When PdS₂ (001) deposited on CaHCl (001) is calculated with r2SCAN+rVV10, the separation work is 0.36 J m-2, the shortest film–substrate distance is 3.33 Å and the interfacial dipole energy is 0.04 eV.
We ran r²SCAN on HfCoAs₂ (space group P4/nmm) and found that its mean atoms-in-molecules (AIM) basin volume for Hf is 13.4 Å^3, its mean atoms-in-molecules (AIM) basin volume for Co is 11.5 Å^3 and its mean atoms-in-molecules (AIM) basin volume for As is 19.4 Å^3.